Simulation summary

At the r2SCAN+rVV10 with HSE06 band edges level, a Cs-on-Hg antisite defect in CsHgLiS2 in Cmme, orthorhombic shows a zero phonon line (electron capture at charge 0) of 1.49 eV, a relaxation energy (electron capture at charge 0) of 0.77 eV, a mean phonon energy (electron capture at charge 0) of 23 meV, a classical barrier to nonradiative capture (electron capture at charge 0) of 0.17 eV, an emission peak if radiative (electron capture at charge 0) of 0.73 eV and an emission width at 300 K (electron capture at charge 0) of 0.48 eV.
At the r2SCAN with HSE06 band edges level, an O-on-S antisite defect in CaZnOS (calcium zinc oxysulfide) in P63mc, hexagonal shows a zero phonon line (hole capture at charge -2) of 3.30 eV, a relaxation energy (hole capture at charge -2) of 1.15 eV, a mean phonon energy (hole capture at charge -2) of 37 meV, a lower bound on the Huang Rhys factor (hole capture at charge -2) of 31.3, a classical barrier to nonradiative capture (hole capture at charge -2) of 1.00 eV and an emission peak if radiative (hole capture at charge -2) of 2.15 eV.
At the r2SCAN with HSE06 band edges level, a missing O atom in PbB4O7 (lead tetraborate) in Pmn21, orthorhombic (site 2a at 0 0.76 0.39) (remark: further charges may be stable) shows a zero phonon line (hole capture at charge 0) of 3.24 eV, a relaxation energy (hole capture at charge 0) of 2.65 eV, a mean phonon energy (hole capture at charge 0) of 78 meV, a lower bound on the Huang Rhys factor (hole capture at charge 0) of 34.1 and a classical barrier to nonradiative capture (hole capture at charge 0) of 0.03 eV.
At the r2SCAN with HSE06 band edges level, a Zr-on-Y substitution in O10Si3SrY2 in P-1, triclinic (site 2i at 0.34 0.24 0.69) shows a zero phonon line (hole capture at charge 0) of 5.49 eV, a relaxation energy (hole capture at charge 0) of 1.19 eV, a mean phonon energy (hole capture at charge 0) of 78 meV, a lower bound on the Huang Rhys factor (hole capture at charge 0) of 15.2, a classical barrier to nonradiative capture (hole capture at charge 0) of 3.89 eV and an emission peak if radiative (hole capture at charge 0) of 4.30 eV.